Simulation summary

## RbV3O6(SeO3)2 in P6_3, no. 173
r²SCAN results
shear modulus: 22.4 GPa
Young's modulus: 56.9 GPa
Poisson ratio: 0.27
density: 3.88 g/cm³
hydrostatic bulk modulus: 35.1 GPa
universal anisotropy index: 0.70

## FePt3 in P6_3/mmc, no. 194
r²SCAN results
shear modulus: 73.1 GPa
Young's modulus: 199 GPa
Poisson ratio: 0.36
density: 18.1 g/cm³
hydrostatic bulk modulus: 243 GPa
universal anisotropy index: 0.34
measured: FePt3 (isoferroplatinum, Pm-3m): density = 18.41 g/cm³ (calculated from X-ray cell)

## Ti2FePd in Fm-3m
r²SCAN results
shear modulus: 49 GPa
Young's modulus: 132 GPa

## Ni2Pt in Immm, no. 71
r²SCAN results
shear modulus: 92.1 GPa
Young's modulus: 243 GPa
Poisson ratio: 0.32
density: 14 g/cm³
hydrostatic bulk modulus: 227 GPa
universal anisotropy index: 0.63

## Cs2Cu(SeO4)2·4H2O in P2_1/c, no. 14
r²SCAN results
shear modulus: 9.9 GPa
Young's modulus: 25.7 GPa
Poisson ratio: 0.30
density: 3.42 g/cm³
hydrostatic bulk modulus: 21.0 GPa
universal anisotropy index: 0.78

## BaCuSn in C2/m, no. 12
r²SCAN results
shear modulus: 15.2 GPa
Young's modulus: 40.2 GPa
Poisson ratio: 0.32
density: 5.91 g/cm³
hydrostatic bulk modulus: 36.0 GPa
universal anisotropy index: 2.0

## CrRu3 in P6_3/mmc, no. 194
r²SCAN results
shear modulus: 147 GPa
Young's modulus: 368 GPa